Compound  Symmetry  Theory  Result
Pb2ZrS3Se3  P3m1  rVV10  unit cell volume (Z = 1) 234.1 Å³
CsNaS  P-6m2  r2SCAN+D3(BJ)  unit cell volume 95.26 Å³; number of formula units Z 1
Sn4O3Se3Te2  Pm  rev-vdW-DF2  unit cell volume 288.1 Å³; number of atoms in the cell 12
ZnSiPSb  I212121  PET-OMat-S+D3(BJ) (machine-learned potential)  unit cell volume (Z = 4) 361.9 Å³
CoMg2Y  Cmcm  DFT (r2SCAN)  unit cell volume 337.6 Å³; number of formula units Z 4
ReFeTh2B8  Amm2  PET-OMat-S (machine-learned potential)  unit cell volume (24 atoms) 259.9 Å³
Ruddlesden-Popper Sr2TiO4  I4/mmm  DFT (PBEsol)  unit cell volume 188.1 Å³; number of atoms in the cell 14; volume per atom 13.44 Å³
Ba4PtBi2  I-42d  r2SCAN+rVV10  unit cell volume 1092 Å³; number of formula units Z 4; volume per atom 38.99 Å³